Calculated properties

Within HSE06, nickel replacing magnesium in BaC<sub>4</sub>Mg<sub>3</sub>O<sub>12</sub> (No. 155) is found to have an ε(0/-1) − E<sub>v</sub> of 4.98 eV, an E<sub>c</sub> − ε(0/-1) of 1.83 eV, an ε(-1/-2) − E<sub>v</sub> of 5.87 eV, an E<sub>c</sub> − ε(-1/-2) of 0.94 eV, an ε(-2/-4) − E<sub>v</sub> of 6.34 eV and an E<sub>c</sub> − ε(-2/-4) of 0.48 eV.
A missing thallium atom in AlO<sub>4</sub>SiTl (No. 62) was studied in DD-RSH-CAM (remark: further charges may be stable), where its ε(0/-1) − E<sub>v</sub> equals 1.59 eV and its E<sub>c</sub> − ε(0/-1) equals 4.72 eV.